First-principles data

LaCo₂As₃ (Pbcm) by r²SCAN+rVV10 → cell volume V 413.5 Å³, number of formula units Z 4, volume per atom 17.23 Å³
K8CaTe6 (I-42m) by r²SCAN+rVV10 → conventional cell volume 1093 Å³, number of formula units Z 2
GeSbSe3 (R-3) by HSE06+D3(BJ) → unit cell volume (hexagonal axes) 754.5 Å³, number of formula units Z 6
KGaO2 (R3) by r²SCAN → volume of the unit cell (hexagonal axes) 614.5 Å³, number of formula units Z 9
GeAs₂S₂Te₂ (I4̄m2) by PBEsol → cell volume V (14 atoms) 317.7 Å³, volume per atom 22.69 Å³
O (P4₂/mnm) by SevenNet-0+D3(BJ) (machine-learned potential) (remark: doubtful: it relaxed to a cell whose proportions differ from the given one's by over 8%) → cell volume (4 atoms) 79.67 Å³
ordered Hf₀.₅Zr₀.₅N (P6₃/mmc) by vdW-DF3-opt1 → unit cell volume (8 atoms) 93.57 Å³
bcc Ag by SCC-DFTB (tight binding) → unit-cell volume 38.55 Å³, number of atoms in the cell 2, volume per atom 19.27 Å³